Au₂EuSrSb₂ in P-3m1
functional: r2SCAN+rVV10
CIELAB lightness L*: 77
a* (CIELAB colour): -3
b* value: 4
CIE 1976 a,b chroma: 5

NiSeS in P3m1
functional: r2SCAN+rVV10
CIELAB lightness L*: 83
a* (CIELAB colour): -2
b* value: 0.00
CIE 1976 a,b chroma: 2

Zn₂PdSrGe in Imm2
functional: r2SCAN
CIELAB lightness L*: 81
a* (CIELAB colour): -2
b* value: 1
CIE 1976 a,b chroma: 3

Al₃CoHf₃Ge₂ in P-62m
functional: r2SCAN
CIELAB lightness L*: 77
a* (CIELAB colour): 1
b* value: 2
CIE 1976 a,b chroma: 2

ordered MgPdIn₀.₅Ga₀.₅ in Pmc2₁
functional: r2SCAN
CIELAB lightness L*: 82
a* (CIELAB colour): 2
b* value: 3
CIE 1976 a,b chroma: 3

Mn2NiAl in F-43m
functional: r2SCAN
CIELAB lightness L*: 72
a* (CIELAB colour): 1
b* value: -3
CIE 1976 a,b chroma: 3

Zn₆Ni₇Ge₂ in Fd-3m
functional: r2SCAN
CIELAB lightness L*: 76
a* (CIELAB colour): 4
b* value: 13
CIE 1976 a,b chroma: 13

La2Cu3AlGe4 in P-4m2
functional: r2SCAN
CIELAB lightness L*: 78
a* (CIELAB colour): 0.00
b* value: 1
CIE 1976 a,b chroma: 1

ZnCu₂Pd₆ in Fmmm
functional: r2SCAN
CIELAB lightness L*: 83
a* (CIELAB colour): 1
b* value: 6
CIE 1976 a,b chroma: 6

IrRhLaP₂ in P4/nmm
functional: r2SCAN
CIELAB lightness L*: 71
a* (CIELAB colour): 2
b* value: 4
CIE 1976 a,b chroma: 5